{"formula": "titanium niobium nitride (Ti₂NbN₃)", "sg": "No. 47", "xc": "DFT-PBEsol", "volume of the conventional unit cell (12 atoms) [Å³]": 116.7}
{"formula": "KNaAg2Se2", "sg": "P-3m1", "xc": "DFT-PBEsol", "volume of the conventional unit cell [Å³]": 144.2, "number of formula units Z": 1}
{"formula": "AgTaW₂ intermetallic", "sg": "No. 35", "xc": "PET-OMat-S (machine-learned potential)", "volume of the conventional unit cell [Å³]": 135.7, "number of formula units Z": 2, "volume per atom [Å³]": 16.96}
{"formula": "calcium cobalt sodium nitride (Ca₂CoNaN)", "sg": "No. 123", "xc": "DFT-HSE06", "volume of the conventional unit cell (5 atoms) [Å³]": 96.85}